r²SCANh run on ZnAl2S4 [Pc, no. 7] finished: net magnetic moment = 0.00 μB/formula unit
r²SCAN+rVV10 run on SnGeO3 [R-3] finished: total magnetic moment = 0.00 μB per formula unit
DFT (r2SCAN) run on HfCu4In [P6_3mc, no. 186] finished: magnetic moment per formula unit = 0.00 μB
DFT (r2SCAN) run on Mg2AgGa3 [Cmcm, no. 63] finished: net magnetic moment = 0.00 μB per formula unit